{"compound": "In3Sn", "space_group": "C2/m", "method": "PET-OMAD-S (machine-learned potential)", "remark": "doubtful", "unit cell volume (Z = 2) [Å³]": 206.6}
{"compound": "Sr2P2S6", "space_group": "P21/c", "method": "r2SCANh", "unit cell volume [Å³]": 483.4, "number of atoms in the cell": 20}